r2SCAN+U run on Ba2NpTiO6 (Fm-3m) finished: net magnetic moment μ = 0.00 μB per atom
r²SCAN run on tetragonal Cu6TaNbS8 (P-4m2) (remark: signs depend on the cell's orientation) finished: r51 (ionic) = -0.10 pm/V, r13 (ionic) = -0.11 pm/V
r²SCAN run on Mn2CoPo3 (P63/mcm) finished: r²SCAN-calculated μ_0M_s = 0.00 T
r²SCAN run on Sc3RuPt2Ge3 (Amm2) finished: density of states at the Fermi level with spin-orbit coupling = 0.48 per eV per atom
r²SCAN run on monoclinic PdAgAu (C2/m) finished: EFG V_zz (Pd) = 0.99 ×10²¹ V/m², palladium electric field gradient (EFG) asymmetry parameter = 0.17, magnitude of the Pd quadrupole coupling constant = 15.8 MHz, max. NQR freq. (Pd) = 4.72 MHz, EFG V_zz (Ag) = -3.16 ×10²¹ V/m², silver electric field gradient (EFG) asymmetry parameter = 0.16
r²SCAN run on tetragonal LaNiRhGe2 (P4/nmm) finished: 4d orbital population per Rh atom (occupied states) = 8.3, Rh 4d-band center vs. E_F (occupied states) = -2.84 eV, 4s orbital population per Ge atom (occupied states) = 1.4, Ge 4s-band center vs. E_F (occupied states) = -8.97 eV, 4p orbital population per Ge atom (occupied states) = 2.8, Ge 4p-band center vs. E_F (occupied states) = -3.34 eV
r2SCAN's bands fitted to HSE06's (with spin-orbit coupling) run on HgZnGeTe4 (I-4), temperature: 600, bands: hse06, carriers: electrons, doping: 19 finished: HSE06 band gap of the underlying bands, including spin–orbit coupling = 1.12 eV
r²SCAN run on 3R-CaGe2 (R-3m) finished: linear strain along a (%) per 1% increase in volume = 0.34, percent c-axis strain at 1% volumetric strain = 0.32